{"formula": "calcium thiosilicate (Ca₂SiS₄)", "sg": "#70", "case": "(001) slab, thickness t = 11.2 Å", "xc": "PET-OMat-S (machine-learned potential)", "E_surf [J/m^2]": 0.36}
{"formula": "ramsdellite manganese dioxide (102)", "sg": "#62", "xc": "r2SCAN+U", "remark": "may be polar", "E_surf [J/m^2]": 1.02}